Simulation summary

Calculations on NiB12H12 [C2/c] with r²SCAN+rVV10 shifted to the HSE06 gap yield a static index of refraction (electronic only) of 1.82, an ε∞ of 3.30, a real refractive index (589 nm) of 1.85, a Δn (long-wavelength limit) of 0.163, a birefringence at 589 nm of 0.188 and an Abbe number Vd of 31. With PBEsol, we obtain for ordered Hf0.5Ti0.5Fe4Zn [P-4m2] ((1+1) SL) (remark: doubtful) a magnetic moment of 0.96 μ_B/atom.